Computed values

At the SCAN+rVV10 level, cubic GaInMn6C2 [Fm-3m] (remark: another spin order may be lower) shows a total magnetic moment per formula unit of 19.6 μB.

At the HSEsol level, cubic Fe3CaO4 [Pm-3m] (remark: another spin order may be lower) shows a total magnetic moment of 12.0 μB/formula unit.

According to r²SCAN, Sr2ZnSbO6 [P21/c] has a total spin moment of 1.0 μB per formula unit.

According to r²SCAN, LuHO [F-43m] has a net moment per formula unit of 0.00 μB.

At the r²SCAN level, monoclinic Mg2B2O5 [P2_1/c] shows a magnetic moment of 0.00 μB/formula unit.

According to r²SCAN, tetragonal Hg2Pd5Y [I4/mmm] has a magnetic moment of 0.00 μB/formula unit.

At the r²SCAN+rVV10 level, cubic Sc3BTe [Pm-3m] shows a net magnetic moment of 0.00 μB/formula unit.

According to PBE0, triclinic Ga7NiSi8O28 [P1] (remark: the magnetic order is undecided) has a magnetic moment of 3.00 μB per formula unit.

According to LDA, tetragonal Sn2Ni2Np [I4/mmm] (remark: another spin order may be lower) has a total magnetic moment per formula unit of 1.95 μB.

At the r²SCAN+rVV10 level, orthorhombic Ta2MgN4 [Cmcm] shows a net moment of 0.00 μB/formula unit.

At the r²SCAN+rVV10 level, tetragonal In3BiTe2 [I4/mmm] shows a net magnetisation per formula unit of 0.00 Bohr magnetons.

At the r²SCAN+rVV10 level, rhombohedral Rb2Ge2O3 [R-3m] shows a net magnetic moment of 0.00 μB/formula unit.